Ti₂SiO₅ (space group I4₁/amd, #141)
functional: r²SCAN+U
volume of the conventional unit cell (32 atoms): 376.0 Å³

Pt₂Mn (space group I4₁/amd, #141)
functional: MACE-MPA-0 (machine-learned potential)
volume of the conventional unit cell: 367.3 Å³
number of formula units Z: 8

CrTeO₆ (space group P4mm, #99)
functional: PET-OMat-S (machine-learned potential)
volume of the conventional unit cell (Z = 1): 106.9 Å³

Pb₃Cd₅S₂Se₂Te₄ (space group Fmmm, #69)
functional: PET-OMAD-S (machine-learned potential)
volume of the conventional unit cell (64 atoms): 1702 Å³

InK₂RbCl₄ (space group P2/m, #10)
functional: LDA
volume of the conventional unit cell (Z = 1): 234.0 Å³

Cu₂SiSSe₂ (space group Cmc2₁, #36)
functional: MACE-MPA-0 (machine-learned potential)
volume of the conventional unit cell: 482.2 Å³
number of formula units Z: 4

Al₂Rh (space group Fm3̄m, #225)
functional: r²SCAN
volume of the conventional unit cell: 197.9 Å³
number of atoms in the cell: 12

Ti₃CN₂ (space group C2/c, #15)
functional: r²SCAN
volume of the conventional unit cell (24 atoms): 232.3 Å³

LaIr2Si2 (space group I4/mmm)
functional: r²SCAN
volume of the conventional unit cell (Z = 2): 176.6 Å³

TaMoCN (space group P-3m1)
functional: GAM
volume of the conventional unit cell: 85.12 Å³
number of atoms in the cell: 8
volume per atom: 10.64 Å³

PdNi (space group P4/nmm, #129)
functional: r²SCAN
volume of the conventional unit cell (4 atoms): 51.36 Å³

Tc₂MoC₂ (space group P6₃/mmc, #194)
functional: r²SCAN
volume of the conventional unit cell (Z = 2): 109.2 Å³

Ru₂La₃Ba (space group P6/mmm, #191)
functional: r²SCAN
volume of the conventional unit cell (6 atoms): 182.2 Å³

Ni₂SeS (space group P6̄m2, #187)
functional: r²SCAN
volume of the conventional unit cell: 56.83 Å³
number of formula units Z: 1
volume per atom: 14.21 Å³

α-ZrNI (space group Pmmn)
functional: LDA
volume of the conventional unit cell (6 atoms): 139.4 Å³

V₂AgScO₇ (space group C2, #5)
functional: PBEsol
volume of the conventional unit cell: 297.8 Å³
number of formula units Z: 2